Computed values

Crystal  Symmetry  Method  Remark  Result
MnW2Ti  P4/nmm  WC  -  unit-cell volume 114.7 Å³; number of formula units Z 2
V3W5  P4/mmm  MACE-MPA-0 (machine-learned potential)  -  cell volume V 121.1 Å³; number of atoms in the cell 8
CuCoV  Imm2  r2SCAN+rVV10  -  unit cell volume (Z = 2) 67.62 Å³
MnV3Zr2  R-3m  r2SCAN+rVV10  -  unit-cell volume (hexagonal axes) 282.9 Å³; number of atoms in the cell 18
Sr9Ni2Pd19  R-3m  DFT (r2SCAN)  -  cell volume (hexagonal axes) 1762 Å³; number of atoms in the cell 90
GaN3H9F3  P21/c  r2SCAN+rVV10  -  cell volume V (64 atoms) 489.0 Å³
ZnHg2Cd2Te5  R3m  DFT (r2SCAN)  -  volume of the unit cell (hexagonal axes) 1020 Å³; number of atoms in the cell 30; volume per atom 33.99 Å³
WTa2B6  R-3m  DFT-PBEsol  -  unit-cell volume (hexagonal axes, Z = 3) 241.6 Å³
Co2NbZr2  Immm  DFT (r2SCAN)  -  volume of the unit cell (Z = 2) 168.4 Å³
VTa  Cmmm  MACE-MPA-0 (machine-learned potential)  -  unit-cell volume (Z = 2) 63.94 Å³
V4Fe3Co3Al2  I4/mmm  DFT (r2SCAN)  doubtful  volume of the conventional unit cell 282.2 Å³; number of formula units Z 2; volume per atom 11.76 Å³
Ag2GeTe3  Cmc21  DFT-PBEsol  -  unit cell volume 727.4 Å³; number of formula units Z 4
Mn2ScGe2  I4/mmm  DFT (r2SCAN)  -  conventional cell volume (Z = 2) 166.3 Å³; volume per atom 16.63 Å³
YPtGa  Pnma  DFT (r2SCAN)  -  unit cell volume 233.3 Å³; number of atoms in the cell 12
AlGa3In4N8  P-4  PET-MAD-S 1.6 (machine-learned potential)  -  cell volume 211.2 Å³; number of formula units Z 1
galena (PbS)  -  r2SCAN+rVV10  -  unit cell volume 208.7 Å³; number of atoms in the cell 8